Simulation summary

Compound & Symmetry & Method & Result \\
\hline
LaAgSb & P63/mmc & r²SCAN & volume of the conventional unit cell (Z = 4) 328.5 Å³ \\
K2Lu2Bi2F & I4/mmm & r²SCAN & volume of the unit cell 426.6 Å³; number of atoms in the cell 14 \\